## tetragonal Ge5Sn (space group I-4m2, no. 119)
PET-OMAD-S (machine-learned potential) results
mean lattice thermal conductivity at 300 K: 17.27 W/(m K)
lattice thermal conductivity across the c axis at 300 K: 19.23 W/(m K)
lattice thermal conductivity along the c axis at 300 K: 13.37 W/(m K)
mean lattice thermal conductivity at 300 K with a single isotope of each element: 18.37 W/(m K)

## tetragonal In2GaP2Sb (space group I-4m2, no. 119), under 1 GPa pressure
PET-OMat-S (machine-learned potential) results
mean lattice thermal conductivity at 300 K: 8.604 W/(m K)
lattice thermal conductivity across the c axis at 300 K: 10.29 W/(m K)
mean lattice thermal conductivity at 300 K with a single isotope of each element: 8.677 W/(m K)

## InGa3Al2As6 (space group P3m1)
PET-OMat-S (machine-learned potential) results
mean lattice thermal conductivity at 300 K: 16.02 W/(m K)
lattice thermal conductivity across the c axis at 300 K: 18.70 W/(m K)
lattice thermal conductivity along the c axis at 300 K: 10.67 W/(m K)
mean lattice thermal conductivity at 300 K with a single isotope of each element: 16.18 W/(m K)

## zinc-blende ZnSe (space group F-43m), -1% biaxial strain in the (110) plane
PET-MAD-S 1.6 (machine-learned potential) results
mean lattice thermal conductivity at 300 K: 23.26 W/(m K)
mean lattice thermal conductivity at 300 K with a single isotope of each element: 24.77 W/(m K)
measured: unstrained ZnSe (F-43m): thermal conductivity 18 W/(m K) (polycrystal, CVD)

## CuAu-ordered Ga0.5Al0.5As, under 2 GPa pressure
PET-OMat-S (machine-learned potential) results
mean lattice thermal conductivity at 300 K: 36.39 W/(m K)
lattice thermal conductivity across the c axis at 300 K: 37.19 W/(m K)
lattice thermal conductivity along the c axis at 300 K: 34.79 W/(m K)
mean lattice thermal conductivity at 300 K with a single isotope of each element: 36.91 W/(m K)
measured: Ga0.5Al0.5As (alloy, F-43m) at ambient pressure: thermal conductivity 11 W/(m K) (alloy)

## rhombohedral ordered Ga0.5Al0.5N (space group R3m, no. 160), (0001) plane strained biaxially by -1%
PET-OMat-S (machine-learned potential) results
mean lattice thermal conductivity at 300 K: 145.7 W/(m K)
lattice thermal conductivity across the c axis at 300 K: 164.0 W/(m K)
lattice thermal conductivity along the c axis at 300 K: 109.1 W/(m K)
mean lattice thermal conductivity at 300 K with a single isotope of each element: 158.3 W/(m K)

## trigonal ordered In0.5Al0.5P (space group P3m1, no. 156), (0001) plane strained biaxially by +3%
PET-MAD-S 1.6+D3(BJ) (machine-learned potential) results
mean lattice thermal conductivity at 300 K: 34.96 W/(m K)
lattice thermal conductivity across the c axis at 300 K: 40.17 W/(m K)
lattice thermal conductivity along the c axis at 300 K: 24.53 W/(m K)
mean lattice thermal conductivity at 300 K with a single isotope of each element: 35.07 W/(m K)

## rhombohedral ordered Ca0.5Ba0.5Se (space group R-3m, no. 166)
PET-OMat-S+D3(BJ) (machine-learned potential) results
mean lattice thermal conductivity at 300 K: 4.672 W/(m K)
lattice thermal conductivity across the c axis at 300 K: 4.633 W/(m K)
lattice thermal conductivity along the c axis at 300 K: 4.749 W/(m K)
mean lattice thermal conductivity at 300 K with a single isotope of each element: 4.820 W/(m K)